Computed values

1. MgCrN2 (space group P63/mmc): r²SCAN cell volume V (Z = 2) 69.36 Å³
2. Cs3Mn3InAsF9 (space group C222): HSE06 cell volume V (Z = 4) 1218 Å³
3. In3AlSb3As (space group Pmm2): PBEsol cell volume V 251.5 Å³, number of formula units Z 1
4. In3PAs2 (space group Pmm2): r²SCAN cell volume V (12 atoms) 330.5 Å³